DFT results

Crystal	Symmetry	System	Method	Remark	Result
Mg3Au	P6_3/mmc	-	r2SCAN meta-GGA	metallic, and in good metals electrons carry most of the heat	bulk/shear modulus ratio 1.95; longitudinal wave speed cL 4.40 km s⁻¹; transverse speed of sound 2.43 km s⁻¹; average sound velocity 2.71 km s⁻¹; Debye temperature TD 297 K; amorphous limit of the lattice thermal conductivity 0.70 W/mK
MoSi	P2_13	-	r2SCAN meta-GGA	-	ε2^inter(3 eV) 18; ε2^inter(5 eV) 9.7
Al4GaN5	Immm	-3.6% biaxial strain in the (001) plane, other dimensions held	DFT (PBEsol)	-	strain energy per atom 51.03 meV per atom; ⟨σ∥⟩ (tension positive) -28.91 GPa
monoclinic ZrO2	P21/c	La on Zr's site next to Sr on Zr's site	HSE06 hybrid DFT	the host may rearrange around La_Zr–Sr_Zr(-1)	total magnetization for charge state q = -1 0 Bohr magnetons
KLiSO4	P31c	electrons	r2SCAN + spin-orbit coupling	-	absolute Seebeck coefficient S(T = 600 K) at doping level N = 1e+18 cm⁻³ -519 uV/K; absolute Seebeck coefficient S(T = 600 K) at doping level N = 1e+19 cm⁻³ -323 uV/K; absolute Seebeck coefficient S(T = 600 K) at doping level N = 1e+20 cm⁻³ -144 uV/K
vertical MoSi2N4/HfS2 heterostructure of monolayers	-	-	r2SCAN+rVV10 with HSE06 band edges	this method failed a lab check: barrier for holes	valence-band offset (HfS2 minus MoSi2N4) -0.940 eV
SmPS	Pnma	-	r2SCAN meta-GGA	-	one-dimensional rms displacement of Sm atoms at 298 K 0.074 angstrom; one-dimensional rms displacement of P atoms at 298 K 0.083 angstrom; one-dimensional rms displacement of S atoms at 298 K 0.077 angstrom
Ta2NbVN4	Pmm2	-	TM	-	formation enthalpy -1.24 eV atom⁻¹